{"formula": "LiInP2O7", "sg": "P2_1", "case": "T/K = 600", "xc": "r²SCAN", "single-grain lattice thermal conductivity κl (a axis, 100 nm grain) [W/(m·K)]": 1.4, "intragranular κ_lat along the b axis (grain size 100 nm) [W/(m·K)]": 1.4, "c-axis lattice thermal conductivity of a single 100 nm grain [W/(m·K)]": 1.4}